Calculated properties

compound & space group & method & result \\
\hline
trigonal Cu$_{18}$Sc$_{17}$MoO$_{36}$ & No. 164 & r2SCANh & cell volume V 913.0 Å³; number of formula units Z 1 \\
tetragonal ordered Sc$_{0.75}$Ga$_{0.25}$N & No. 123 & DFT (r2SCAN) & volume of the conventional unit cell (8 atoms) 88.38 Å³ \\
orthorhombic Cu$_{6}$ZnBi & No. 25 & DFT (r2SCAN) & unit cell volume 111.3 Å³; number of formula units Z 1 \\
rhombohedral CdPb$_{3}$S$_{3}$Se & No. 160 & BEEF-vdW & unit cell volume (hexagonal axes) 641.9 Å³; number of atoms in the cell 24; volume per atom 26.75 Å³ \\